Within rev-vdW-DF2, AlB2-type CrB2 (P6/mmm) is found to have a sound velocity, longitudinal of 9.85 km/s, a shear wave velocity of 5.99 km/s and a Debye temperature (Θ_D) of 994 K. In experiments on it, the Debye temperature is 570 K (calorimetric, low temperature, acoustic modes only convention, low-temperature heat capacity).